{"formula": "Y₃PdSn₃", "sg": "C2/m", "xc": "DFT-r2SCAN", "net moment per formula unit [μB]": 0.00}
{"formula": "Eu2MgIrO6", "sg": "P21/c", "xc": "DFT-r2SCAN", "total spin moment per formula unit [μB]": 11.0}
{"formula": "ScTa2WC4", "sg": "P4/mmm", "xc": "DFT-r2SCAN", "magnetic moment [μB per formula unit]": 0.00}
{"formula": "Na₂FeIO₆", "sg": "P3̄1c", "xc": "DFT-r2SCAN", "magnetic moment per formula unit [μB]": 0.00}
{"formula": "SiCCl3F3", "sg": "P21/c", "xc": "DFT-HSE06", "total magnetic moment [μB per formula unit]": 0.00}
{"formula": "Y₃Au₇In₂", "sg": "Immm", "xc": "DFT-r2SCAN", "magnetic moment per formula unit [μB]": 0.00}
{"formula": "fct PtFe", "xc": "DFT-PBEsol", "net moment per formula unit [μB]": 3.30}
{"formula": "Ag₃Cl₈", "sg": "C2/m", "xc": "r2SCAN+rVV10", "net moment [μB/formula unit]": 1.00}
{"formula": "MgBeI₄", "sg": "P4̄2c", "xc": "r2SCAN+rVV10", "magnetic moment [μB per formula unit]": 0.00}
{"formula": "Hf2ZrVN4", "sg": "Pmmm", "xc": "DFT-HSE06", "remark": "another spin order may be lower", "magnetic moment [μB/formula unit]": 2.31}
{"formula": "Ca₁₅ZnO₁₆", "sg": "I4₁/amd", "xc": "r2SCAN0", "net moment [μB/formula unit]": 0.00}
{"formula": "Ba2TiRuO6", "sg": "Fm-3m", "xc": "DFT-PBE", "net magnetisation per formula unit [Bohr magnetons]": 2.0}
{"formula": "NaGe₃P₃", "sg": "Pnma", "xc": "r2SCAN+rVV10", "net magnetic moment [μB/formula unit]": 0.00}
{"formula": "SrLaFe₂O₆", "sg": "P4/mmm", "xc": "optB88-vdW", "remark": "another spin order may be lower", "net magnetic moment [μB per formula unit]": 6.27}
{"formula": "RbPd₂", "sg": "Fd3̄m", "xc": "r2SCAN+rVV10", "total magnetic moment [μB per formula unit]": 0.00}
{"formula": "L10 FeNi", "xc": "WC", "magnetic moment [μB per formula unit]": 3.26}